According to r2SCAN, Pu₂MgGe₂ [P4/mbm] has an energy above the ground-state hull of 21 meV/atom, an E_coh per atom of 3.78 eV atom⁻¹, a density of 9.40 g/cc and a ΔHf (incl. SOC) of -0.588 eV atom⁻¹.

At the r2SCAN+U level, CsInUBr₆ [P-31c] shows an energy above the ground-state hull of 67 meV/atom and a density of 3.89 g/cc.

According to r2SCAN, LiSn(PO₄)(OH) [P-1] has an energy above the ground-state hull of 72 meV/atom, an E_coh per atom of 4.73 eV atom⁻¹, a density of 3.67 g/cc and a ΔHf (incl. SOC) of -1.979 eV atom⁻¹.

According to r2SCAN+rVV10, BiOS [I4/mmm] has an energy above the ground-state hull of 81 meV/atom, an E_coh per atom of 3.75 eV atom⁻¹, a density of 7.64 g/cc and a ΔHf (incl. SOC) of -0.777 eV atom⁻¹.

At the r2SCAN+U level, Mn2CrF6 [P42/mnm] shows an energy above the ground-state hull of 25 meV/atom and a density of 3.92 g/cc.

According to r2SCAN, LaTeO₄Cl [C2/m] has an energy above the ground-state hull of 100 meV/atom, an E_coh per atom of 4.68 eV atom⁻¹, a density of 4.35 g/cc and a ΔHf (incl. SOC) of -1.980 eV atom⁻¹.

According to r2SCAN+U, Rb₄CeAc₃O₈ [R-3m] has an energy above the ground-state hull of 7 meV/atom and a density of 6.43 g/cc.

At the r2SCAN level, Ba₃Zn₂ [P4/mbm] shows an energy above the ground-state hull of 48 meV/atom, an E_coh per atom of 1.93 eV atom⁻¹ and a density of 4.50 g/cc.

According to r2SCAN, Na₂SrMg(PO₄)₂ [P2₁/c] has an energy above the ground-state hull of 0.0 meV/atom, an E_coh per atom of 5.32 eV atom⁻¹ and a density of 3.57 g/cc.

At the r2SCAN+rVV10 level, Li₂HgCl₄ [P-42m] shows an energy above the ground-state hull of 55 meV/atom, an E_coh per atom of 2.84 eV atom⁻¹, a density of 3.55 g/cc and a ΔHf (incl. SOC) of -1.520 eV atom⁻¹.

At the r2SCAN level, cubic double perovskite strontium aluminum niobate shows an energy above the ground-state hull of 0.0 meV/atom, an E_coh per atom of 6.36 eV atom⁻¹ and a density of 5.50 g/cc.

At the r2SCAN+rVV10 level, Fe(BC₄N₄)₂·2H₂O [I-42d] shows an energy above the ground-state hull of 470 meV/atom, an E_coh per atom of 5.38 eV atom⁻¹ and a density of 1.59 g/cc.